First-principles data

compound  space group  method  remark  magnetic moment [μB per formula unit]
KTlWO4  P-1  r²SCAN+rVV10  -  0.00
Cu3TiO6  C2/m  r2SCAN meta-GGA  -  0.00
CaNi2Al5  Immm  r2SCAN meta-GGA  -  0.00
NaCl-type silver iodide  -  HSEsol  -  0.00
MnBiFe2O6  R3  DFT (PBEsol)  not the ground state  12.0
V2Tc3Mn  P-3m1  r2SCAN meta-GGA  -  2.55
Cs2CoSe2O6  C2/m  PBE+U  -  0.00
Cu2WO6  Pc  r2SCAN meta-GGA  -  0.00